{"formula": "TiRuFeAl (110) surface", "sg": "F-43m", "case": "slab thickness = 4.2 Å", "xc": "PBEsol+DMFT", "electronic specific heat coefficient [mJ/(mol K²)]": 36.408}
{"formula": "Mn3Fe3Co2Ni2", "sg": "P4mm", "case": "(001) in-plane biaxial strain of -2.25%", "xc": "PBEsol+DMFT", "electronic specific heat coefficient [mJ/(mol K²)]": 99.56}
{"formula": "W2Fe3Si", "sg": "P63/mmc", "case": "(10-10) surface, 4.1 Å film", "xc": "PBEsol+DMFT", "electronic specific heat coefficient [mJ/(mol K²)]": 64.14}
{"formula": "BaSrRu2O6", "sg": "Imm2", "case": "under uniaxial strain of +1.5% in the [001] direction, other dimensions fixed", "xc": "PBEsol+DMFT", "electronic specific heat coefficient [mJ/(mol K²)]": 74.05}
{"formula": "CoRuCu16", "sg": "C2/m", "xc": "PBEsol+DMFT", "electronic specific heat coefficient [mJ/(mol K²)]": 100.15}
{"formula": "NbMoCo", "sg": "P3m1", "xc": "PBEsol+DMFT", "electronic specific heat coefficient [mJ/(mol K²)]": 11.718}
{"formula": "NiTa2S6", "sg": "C2/m", "case": "nanosheet, 2L", "xc": "PBEsol+DMFT", "electronic specific heat coefficient [mJ/(mol K²)]": 3.681}
{"formula": "Sr2RuGa", "sg": "R3m", "xc": "PBEsol+DMFT", "electronic specific heat coefficient [mJ/(mol K²)]": 10.744}
{"formula": "CoAl2", "sg": "Fm-3m", "xc": "PBEsol+DMFT", "electronic specific heat coefficient [mJ/(mol K²)]": 5.568}
{"formula": "Hf3TiCN3", "sg": "P4mm", "xc": "PBEsol+DMFT", "electronic specific heat coefficient [mJ/(mol K²)]": 6.760}
{"formula": "Na2Rh", "sg": "Fm-3m", "case": "pressure: 3 GPa", "xc": "PBEsol+DMFT", "electronic specific heat coefficient [mJ/(mol K²)]": 15.072}
{"formula": "ZrNbNi2Ge4", "sg": "P4mm", "xc": "PBEsol+DMFT", "electronic specific heat coefficient [mJ/(mol K²)]": 21.344}